DFT results

With r²SCAN, we obtain for strontium iridium palladium arsenide (Sr2IrPd3As4) (P-4m2) a total spin moment of 0.22 μB per formula unit.
With PBE0, we obtain for vanadium germanide (V5Ge3) (I4/mcm) (remark: in its own antiferromagnetic order) a total magnetic moment of 0.00 μB per formula unit.
With r2SCAN+rVV10, we obtain for Ag2Cu2SeO5 (P2_1) a total spin moment per formula unit of 0.00 μB.
Calculations on ytterbium silicide (Yb2Si) (Fm-3m) with r²SCAN (remark: the magnetic order is undecided) yield a magnetic moment of 0.22 μB per formula unit.
With r²SCAN, we obtain for lithium manganese nitride (LiMnN) (P4/nmm) a total magnetic moment per formula unit of 0.00 μB.
Calculations on iron rhenium oxide (FeReO5) (P4/n) with PBE+U yield a magnetic moment per formula unit of 0.00 μB.
With r2SCAN+U, we obtain for actinium bismuth iron oxide (AcBi3Fe4O12) (Pm) a net moment of 0.00 μB/formula unit.
Calculations on strontium zirconium ruthenium oxide (Sr2ZrRuO6) (Fm-3m) with PBEsol yield a total magnetic moment of 2.00 μB/formula unit.